Within r²SCAN with HSE06 band edges, S on Zn's site in Zn5SeS4 (I-4m2) (site 4e at 0 0 0.2) is found to have a N_unpaired (q = +2) of 0.00, a N_unpaired (q = +1) of 1, a N_unpaired (q = 0) of 0.00, a N_unpaired (q = -1) of 1 and a N_unpaired (q = -2) of 0.00.

Zn3O(SO4)2 (P21/m) was studied in r²SCAN + spin-orbit coupling, where its VB spin splitting equals 0.00 meV, its coefficient α of the SOC-induced valence-band spin splitting equals 0.00 eV Å, its conduction-band spin splitting equals 0.00 meV and its spin-splitting parameter α of the conduction band equals 0.00 eV Å.

Within r²SCAN, CePaO4 (#141) is found to have an unscreened plasma frequency of 0.44 eV, an RMS Fermi velocity of 0.70 ×10⁵ m/s, a bulk resistivity × electron mean free path of 213 ×10⁻¹⁶ Ω m², a lowest plasma frequency ω_p of 0.39 eV, a Drude plasma energy (maximum over directions) of 0.52 eV and a ρλ along the most favorable axis of 167 ×10⁻¹⁶ Ω m².

Cu2HfTe2Se (#12) (at 600 K) was studied in r²SCAN, where its κ_ph ∥ a equals 1.0 W/(m K), its lattice thermal conductivity along the b axis equals 1.8 W/(m K) and its c-axis lattice thermal conductivity equals 0.79 W/(m K).

CaAl2La (#225) was studied in LDA, where its bulk modulus B equals 51 GPa.

amorphous Ti0.9Ta0.1O1.76N0.2 on 4H-SiC was studied in r²SCAN with hybrid band edges (remark: a learned potential made the glass; this method failed a lab check: barrier for electrons), where its conduction-edge offset (Ti0.9Ta0.1O1.76N0.2 relative to 4H-SiC) equals -0.498 eV.

Within r²SCAN+rVV10 shifted to the HSE06 gap, RbKNa2Te2 (P4mm) is found to have a photon energy at which the direct absorption coefficient reaches 1 μm⁻¹ of 2.88 eV, a computed absorption onset energy minus bandgap of 0.05 eV, a photon energy at which the direct absorption coefficient reaches 10 μm⁻¹ of 3.85 eV, an absorption coefficient at 589 nm from direct transitions of 0.00 per μm and an ideal solar cell efficiency for a 0.5 μm thick absorber with direct absorption only of 5.8 %.

hexagonal CdS (0001)A on cubic Na2Se (111) was studied in r²SCAN+rVV10 with HSE06 band edges, where its ΔE_v (CdS relative to Na2Se) equals 0.28 eV and its ΔE_c (CdS relative to Na2Se) equals -0.48 eV.

WRh3 (#139) was studied in HSE06, where its enthalpy of formation equals -0.3 eV/atom.

Within vdW-DF2, stannite-type Cu2CoSnS4 is found to have an a-axis lattice constant of 5.586 Å and a unit-cell edge length c of 11.112 Å. Experimentally, it has a = 5.402 Å (tetragonal).

NiPdPtAl (#119) was studied in r²SCAN, where its D(E_F) equals 0.54 per eV per atom.

Within r²SCAN, Na2Pb2MgO6 (#12) is found to have an electron effective mass of 0.37 m0.